First-principles data

Within r2SCAN, harmonic, NiScH4 [Cmc2_1] is found to have an upper-to-lower edge frequency ratio of the lowest phonon band gap (r2SCAN, 1 if no gap) of 1.45, a zero-point energy (ZPE) calculated with r2SCAN of 142.3 meV per atom and a harmonic vibrational entropy at 298 K from r2SCAN of 71.4 J/(mol K). Within r2SCAN, harmonic, KF (potassium fluoride) [P6_3/mmc] is found to have an upper-to-lower edge frequency ratio of the lowest phonon band gap (r2SCAN, 1 if no gap) of 1, a zero-point energy (ZPE) calculated with r2SCAN of 31.2 meV per atom and a harmonic vibrational entropy at 298 K from r2SCAN of 65.4 J/(mol K). Measurements on KF (Fm-3m) find a standard entropy of 66.57 J/(mol K) (298 K). Nb4BaK3O12 [Im-3m] was studied in r2SCAN, harmonic, where its upper-to-lower edge frequency ratio of the lowest phonon band gap (r2SCAN, 1 if no gap) equals 1, its zero-point energy (ZPE) calculated with r2SCAN equals 58.2 meV per atom and its harmonic vibrational entropy at 298 K from r2SCAN equals 418 J/(mol K). erbium hafnate pyrochlore (Er2Hf2O7) (element: Er, at: L) was studied in r2SCAN, harmonic, where its upper-to-lower edge frequency ratio of the lowest phonon band gap (r2SCAN, 1 if no gap) equals 1.08, its zero-point energy (ZPE) calculated with r2SCAN equals 59.5 meV per atom, its harmonic vibrational entropy at 298 K from r2SCAN equals 267 J/(mol K), its r²SCAN minimum phonon frequency at L (imaginary frequencies reported as negative) equals 30 cm^-1, its mean vibration frequency of erbium atoms with the r²SCAN meta-GGA equals 102 cm^-1 and its erbium mean force constant ⟨F⟩ calculated with r2SCAN equals 158 N/m. Within r2SCAN, harmonic, LuNbC2 [R-3m] is found to have an upper-to-lower edge frequency ratio of the lowest phonon band gap (r2SCAN, 1 if no gap) of 1.35, a zero-point energy (ZPE) calculated with r2SCAN of 65.2 meV per atom and a harmonic vibrational entropy at 298 K from r2SCAN of 79.2 J/(mol K). Sr2NiWO6 (strontium nickel tungstate) [I4/m] was studied in harmonic phonons (r2SCAN, with PBEsol+U's Born charges), where its upper-to-lower edge frequency ratio of the lowest phonon band gap (r2SCAN, 1 if no gap) equals 1.22, its zero-point energy (ZPE) calculated with r2SCAN equals 59.9 meV per atom, its harmonic vibrational entropy at 298 K from r2SCAN equals 227 J/(mol K) and its harmonic heat capacity at 298 K by r2SCAN equals 198 J/(mol K). Nb2TaC3 [P6_3/mmc] was studied in r2SCAN, harmonic, where its upper-to-lower edge frequency ratio of the lowest phonon band gap (r2SCAN, 1 if no gap) equals 2.12, its zero-point energy (ZPE) calculated with r2SCAN equals 71.0 meV per atom and its harmonic vibrational entropy at 298 K from r2SCAN equals 112.8 J/(mol K). YOF (yttrium oxyfluoride) [C2/c] was studied in r2SCAN, harmonic, where its upper-to-lower edge frequency ratio of the lowest phonon band gap (r2SCAN, 1 if no gap) equals 1, its zero-point energy (ZPE) calculated with r2SCAN equals 55.4 meV per atom and its harmonic vibrational entropy at 298 K from r2SCAN equals 65.1 J/(mol K). Zr4N5 [I4/m] was studied in r2SCAN, harmonic, where its upper-to-lower edge frequency ratio of the lowest phonon band gap (r2SCAN, 1 if no gap) equals 1.05, its zero-point energy (ZPE) calculated with r2SCAN equals 64.4 meV per atom and its harmonic vibrational entropy at 298 K from r2SCAN equals 171.9 J/(mol K). Within r2SCAN+rVV10, harmonic, AgCsSe [Cmcm] (element: Ag) is found to have an upper-to-lower edge frequency ratio of the lowest phonon band gap (r2SCAN, 1 if no gap) of 1.39, a zero-point energy (ZPE) calculated with r2SCAN of 17.0 meV per atom, a harmonic vibrational entropy at 298 K from r2SCAN of 154.5 J/(mol K), a mean vibration frequency of silver atoms with the r²SCAN meta-GGA of 89 cm^-1 and a mean force constant of Ag from dispersion-corrected r2SCAN of 86 N/m. Hf5Ge4 [Pnma] was studied in r2SCAN, harmonic, where its upper-to-lower edge frequency ratio of the lowest phonon band gap (r2SCAN, 1 if no gap) equals 1.07, its zero-point energy (ZPE) calculated with r2SCAN equals 28.3 meV per atom and its harmonic vibrational entropy at 298 K from r2SCAN equals 319.5 J/(mol K). DyTaO4 (dysprosium tantalate) [P-1] was studied in r2SCAN, harmonic, where its upper-to-lower edge frequency ratio of the lowest phonon band gap (r2SCAN, 1 if no gap) equals 1, its zero-point energy (ZPE) calculated with r2SCAN equals 65.5 meV per atom and its harmonic vibrational entropy at 298 K from r2SCAN equals 124.2 J/(mol K). Zn16O15Se [Cm] was studied in r2SCAN, harmonic, where its upper-to-lower edge frequency ratio of the lowest phonon band gap (r2SCAN, 1 if no gap) equals 1.39, its zero-point energy (ZPE) calculated with r2SCAN equals 56.4 meV per atom and its harmonic vibrational entropy at 298 K from r2SCAN equals 736 J/(mol K). Within r2SCAN, harmonic, Zr3HfMgY2Li2N8 [P3m1] is found to have an upper-to-lower edge frequency ratio of the lowest phonon band gap (r2SCAN, 1 if no gap) of 1, a zero-point energy (ZPE) calculated with r2SCAN of 66.8 meV per atom and a harmonic vibrational entropy at 298 K from r2SCAN of 299 J/(mol K). Co10Fe2K3As36 [P-3] was studied in r2SCAN, harmonic, where its upper-to-lower edge frequency ratio of the lowest phonon band gap (r2SCAN, 1 if no gap) equals 1, its zero-point energy (ZPE) calculated with r2SCAN equals 38.5 meV per atom and its harmonic vibrational entropy at 298 K from r2SCAN equals 1397 J/(mol K). CoMo3P4 [P6_3/mmc] was studied in r2SCAN+rVV10, harmonic, where its upper-to-lower edge frequency ratio of the lowest phonon band gap (r2SCAN, 1 if no gap) equals 1.07, its zero-point energy (ZPE) calculated with r2SCAN equals 52.5 meV per atom and its harmonic vibrational entropy at 298 K from r2SCAN equals 172.8 J/(mol K). WMo [Cmmm] was studied in r2SCAN, harmonic, where its upper-to-lower edge frequency ratio of the lowest phonon band gap (r2SCAN, 1 if no gap) equals 1, its zero-point energy (ZPE) calculated with r2SCAN equals 33.6 meV per atom and its harmonic vibrational entropy at 298 K from r2SCAN equals 60.4 J/(mol K). Within r2SCAN, harmonic, Hf3GeO8 [I-42m] is found to have an upper-to-lower edge frequency ratio of the lowest phonon band gap (r2SCAN, 1 if no gap) of 1.01, a zero-point energy (ZPE) calculated with r2SCAN of 71.9 meV per atom and a harmonic vibrational entropy at 298 K from r2SCAN of 223 J/(mol K). hexagonal antiperovskite Ba3SbN [P63/mmc] was studied in r2SCAN, harmonic, where its upper-to-lower edge frequency ratio of the lowest phonon band gap (r2SCAN, 1 if no gap) equals 1.25, its zero-point energy (ZPE) calculated with r2SCAN equals 22.8 meV per atom and its harmonic vibrational entropy at 298 K from r2SCAN equals 227.0 J/(mol K). Sc5O5N [C2/m] was studied in r2SCAN, harmonic, where its upper-to-lower edge frequency ratio of the lowest phonon band gap (r2SCAN, 1 if no gap) equals 1.03, its zero-point energy (ZPE) calculated with r2SCAN equals 66.1 meV per atom and its harmonic vibrational entropy at 298 K from r2SCAN equals 178 J/(mol K). Within r2SCAN, harmonic, Ni8Ir18Sn [Immm] is found to have an upper-to-lower edge frequency ratio of the lowest phonon band gap (r2SCAN, 1 if no gap) of 1.06, a zero-point energy (ZPE) calculated with r2SCAN of 29.0 meV per atom and a harmonic vibrational entropy at 298 K from r2SCAN of 915 J/(mol K). Within r2SCAN, harmonic, AuNa2As [Cmcm] is found to have an upper-to-lower edge frequency ratio of the lowest phonon band gap (r2SCAN, 1 if no gap) of 1, a zero-point energy (ZPE) calculated with r2SCAN of 23.1 meV per atom and a harmonic vibrational entropy at 298 K from r2SCAN of 166.0 J/(mol K). Within r2SCAN+rVV10, harmonic, TeO3 (tellurium trioxide) [R-3c] is found to have an upper-to-lower edge frequency ratio of the lowest phonon band gap (r2SCAN, 1 if no gap) of 1.24, a zero-point energy (ZPE) calculated with r2SCAN of 78.9 meV per atom and a harmonic vibrational entropy at 298 K from r2SCAN of 61.6 J/(mol K). As measured, TeO3 (R-3c) has a standard entropy of 63.48 J/(mol K) (298 K). Within r2SCAN, harmonic, Al3Ag2Ca [P6/mmm] is found to have an upper-to-lower edge frequency ratio of the lowest phonon band gap (r2SCAN, 1 if no gap) of 1.12, a zero-point energy (ZPE) calculated with r2SCAN of 32.8 meV per atom and a harmonic vibrational entropy at 298 K from r2SCAN of 198.0 J/(mol K).